First-principles data

## Ag2 Fr1 K1 Te2 in P-3m1
HSEsol results
electron effective mass m*: 0.12 m0

## ordered CdSe0.5S0.5 in P-4m2, substitutional nitrogen on the sulfur site (NS)
HSE06 results
ε(0/1-) − Ev: 0.45 eV
Ec − ε(0/1-): 1.31 eV

## Lu2 Se1 Sn1 in R-3m
SCAN+rVV10 results
electronic density of states near the Fermi level (within about 0.2 eV): 0.372 states/eV per atom
mean carrier speed at the Fermi energy: 4.741 10⁵ m/s

## Br7 In1 Pb2 Tl2 in Imm2
r2SCAN+rVV10 results
In quadrupolar coupling constant CQ (absolute value): 49.1 MHz
In NQR frequency ν_NQR (highest line): 8.01 MHz

## Be2 Cu1 Ga1 Te4 in I-42m, p-type conduction
r2SCAN+SOC results
remark: The undoped crystal's own electrons and holes change the coefficient by 10 μV/K or more up to 10¹⁸ per cm³ at 900 K, and the second set's often at heavier doping and lower temperature too. Those values hang on the gap, and on giving electrons and holes the same relaxation time. r2SCAN usually makes a gap too narrow. HSE06 gives these bands a gap of 1.37 eV
maximum PF/τ at 300 K: 5.4 ×10¹⁰ W/(m K² s)
maximum PF/τ at 600 K: 20 ×10¹⁰ W/(m K² s)
maximum PF/τ at 900 K: 39 ×10¹⁰ W/(m K² s)

## Ag1 Ni1 Sn6 in R-3
r²SCAN results
density of states at the Fermi energy: 0.41 per eV per atom

## Al1 F6 Hg1 K1 in P-31c
HSE06 results
calculated smallest valence-to-conduction band separation at the same k-point: 5.28 eV
calculated energy gap including spin-orbit interaction: 5.12 eV
calculated minimum direct band gap with spin-orbit coupling: 5.12 eV

## As2 H4 N1 O7 Sc1 in P21/c, oxygen vacancy (VO), site multiplicity 4, Wyckoff letter e, coordinates 0.01 0.52 0.27
DD-RSH-CAM results
remark: further charges may be stable; The perfect crystal gains by a distortion that a defect or a carrier set off in another calculation, so it is probably unstable at 0 K, and these numbers are for the undistorted form
ε(2+/0) − Ev: 4.07 eV
Ec − ε(2+/0): 4.45 eV